Q: What does LAK give for NbAu [Cmme, #67]?
A: The cell volume is 150.5 Å³ and the number of atoms in the cell is 8.

Task: estimate the r2SCAN meta-GGA result for TmPdGe2 [Immm].
Answer: cell volume (Z = 8) 603.5 Å³

Task: estimate the DFT (PBE) result for MgZn2Se3 [P3m1].
Answer: cell volume (Z = 1) 147.9 Å³

Task: estimate the r2SCAN meta-GGA result for Li$_{2}$Cu$_{2}$SeTe [P4mm, #99].
Answer: cell volume (6 atoms) 104.8 Å³

Q: What does DFT (PBEsol) give for Ta$_{2}$Cu$_{3}$Ga [P2/m, #10] (remark: doubtful: it relaxed to a cell whose proportions differ from the given one's by over 8%)?
A: The cell volume (Z = 1) is 84.94 Å³ and the volume per atom is 14.16 Å³.

Task: estimate the PET-OMat-S (machine-learned potential) result for TaRhCoCu [F$\bar{4}$3m, #216].
Answer: cell volume (Z = 4) 217.1 Å³

Q: What does rVV10 give for RhGaSe$_{3}$ [P2$_{1}$/m, #11]?
A: The cell volume is 235.1 Å³ and the number of atoms in the cell is 10.

Q: What does PET-MAD-S 1.6 (machine-learned potential) give for Ge$_{2}$SnSi$_{2}$C$_{3}$ [P1, #1]?
A: The cell volume is 229.8 Å³, the number of formula units Z is 2 and the volume per atom is 14.37 Å³.

Q: What does r2SCAN+rVV10 give for NaAc$_{5}$Se$_{8}$ [I$\bar{4}$, #82]?
A: The cell volume (Z = 2) is 812.0 Å³ and the volume per atom is 29.00 Å³.

Task: estimate the SevenNet-l3i5 (machine-learned potential) result for Co$_{2}$Ge (dicobalt germanide) [Pnma, #62].
Answer: cell volume 139.2 Å³, number of atoms in the cell 12 and volume per atom 11.60 Å³

Q: What does r2SCAN meta-GGA give for BaAgSb [P6$_{3}$/mmc, #194]?
A: The cell volume is 191.0 Å³ and the number of formula units Z is 2.

Q: What does MACE-MPA-0 (machine-learned potential) give for Si$_{2}$SSe$_{3}$ [C2, #5]?
A: The cell volume is 637.0 Å³, the number of atoms in the cell is 24 and the volume per atom is 26.54 Å³.

Q: What does r2SCAN+D3(BJ) give for Al3InN4 [Amm2]?
A: The cell volume is 191.7 Å³ and the number of atoms in the cell is 16.

Q: What does r2SCAN meta-GGA give for Ag$_{12}$Sn$_{3}$Sb [Pmm2, #25]?
A: The cell volume is 303.8 Å³, the number of atoms in the cell is 16 and the volume per atom is 18.99 Å³.

Task: estimate the DFT (PBEsol) result for Sr$_{2}$NH (strontium nitride hydride) [R$\bar{3}$m, #166].
Answer: cell volume (hexagonal axes, Z = 3) 230.0 Å³

Q: What does MACE-MPA-0 (machine-learned potential) give for RuCo [P3m1, #156]?
A: The cell volume (Z = 3) is 75.48 Å³ and the volume per atom is 12.58 Å³.

Task: estimate the r2SCAN+rVV10 result for MgBe$_{2}$H$_{6}$ [C2/c, #15].
Answer: cell volume (Z = 4) 307.8 Å³

Task: estimate the MACE-MPA-0 (machine-learned potential) result for La$_{2}$AlSn [Amm2, #38].
Answer: cell volume (Z = 2) 245.5 Å³ and volume per atom 30.68 Å³

Task: estimate the r2SCAN meta-GGA result for NdCuAg [C2/m, #12].
Answer: cell volume 251.9 Å³ and number of formula units Z 4

Q: What does DFT (PBE) give for MgCoTi₂O₆ [R3]?
A: The cell volume (hexagonal axes, Z = 3) is 312.8 Å³.

Task: estimate the r2SCAN+rVV10 result for Sb$_{2}$SiS$_{5}$ [P2$_{1}$/c, #14].
Answer: cell volume 816.3 Å³ and number of formula units Z 4

Task: estimate the r2SCAN meta-GGA result for TiMoAl$_{6}$ [P4/mmm, #123].
Answer: cell volume 121.1 Å³ and number of formula units Z 1

Task: estimate the PET-OMat-S (machine-learned potential) result for Zn$_{4}$Se$_{2}$STe [Pm, #6].
Answer: cell volume 193.4 Å³ and number of atoms in the cell 8

Q: What does r2SCAN meta-GGA give for PdAuCu$_{2}$In$_{4}$Sn$_{8}$ [C2/m, #12]?
A: The cell volume (32 atoms) is 784.1 Å³.

Q: What does vdW-DF-C09 give for Mg4Ag3In [P4/mmm]?
A: The cell volume (8 atoms) is 150.6 Å³ and the volume per atom is 18.83 Å³.

Task: estimate the MACE-MPA-0 (machine-learned potential) result for Ta$_{6}$AlSi [Pm$\bar{3}$, #200].
Answer: cell volume (8 atoms) 133.8 Å³

Q: What does r2SCAN+rVV10 give for Be(OH)$_{2}$ (beryllium hydroxide) [C2, #5]?
A: The cell volume (Z = 2) is 68.80 Å³ and the volume per atom is 6.880 Å³.

Q: What does optB86b-vdW give for NiSi [Fm-3m]?
A: The cell volume is 105.5 Å³ and the number of atoms in the cell is 8.

Q: What does DFT (PBEsol) give for PtNi$_{3}$Si$_{4}$ [Pm, #6]?
A: The cell volume (16 atoms) is 202.0 Å³.

Task: estimate the MACE-MPA-0 (machine-learned potential) result for ZnAl$_{2}$Te$_{4}$ (zinc aluminum telluride) [P4/nbm, #125].
Answer: cell volume 416.2 Å³, number of formula units Z 2 and volume per atom 29.73 Å³

Task: estimate the HISS result for Zr$_{3}$Sn [Pm$\bar{3}$m, #221].
Answer: cell volume 89.08 Å³, number of formula units Z 1 and volume per atom 22.27 Å³

Task: estimate the SevenNet-l3i5 (machine-learned potential) result for La$_{3}$NbO$_{7}$ [Cmcm, #63].
Answer: cell volume (Z = 4) 672.2 Å³ and volume per atom 15.28 Å³